DFT results

crystal & space group & system & functional & remark & absolute Seebeck coefficient S(T = 900 K) at doping level N = 1e+18 cm⁻³ [μV K⁻¹] & absolute Seebeck coefficient S(T = 900 K) at doping level N = 1e+19 cm⁻³ [μV K⁻¹] & absolute Seebeck coefficient S(T = 900 K) at doping level N = 1e+20 cm⁻³ [μV K⁻¹] & absolute Seebeck coefficient S(T = 900 K) at doping level N = 1e+21 cm⁻³ [μV K⁻¹] \\
\hline
rhombohedral ordered GeTe$_{0.5}$Se$_{0.5}$ & R3m & hole transport & r2SCAN + SOC & The undoped crystal's own electrons and holes change the coefficient by 10 μV/K or more up to 10¹⁸ per cm³ at 300 K, up to 10¹⁹ at 600 K and up to 10²⁰ at 900 K, and the second set's often at heavier doping and lower temperature too. Those values, of which some even have their sign reversed, hang on the gap, and on giving electrons and holes the same relaxation time. r2SCAN usually makes a gap too narrow. HSE06 gives these bands a gap of 0.30 eV & -85 & -53 & 125 & 65 \\